{"compound": "Zr2S", "space_group": "P-3m1", "system": "(11-20) surface, 10.6 Å film", "method": "HSE06", "theoretical band-gap energy [eV]": 0.00}